DFT results

According to r2SCAN, Y2Rh9B6 [P6/mmm] has an absorptive part ε_2 of the interband dielectric function averaged from 800 to 2500 nm of 24.
At the r2SCAN level, monoclinic AuZn [P2/m, No. 10] shows an absorptive part ε_2 of the interband dielectric function averaged from 800 to 2500 nm of 12.
According to r2SCAN, ScTiNi4Ga2 [P-6m2] has an absorptive part ε_2 of the interband dielectric function averaged from 800 to 2500 nm of 26.
At the r2SCAN level, Hf2MoC3 [P-3m1] shows an absorptive part ε_2 of the interband dielectric function averaged from 800 to 2500 nm of 35.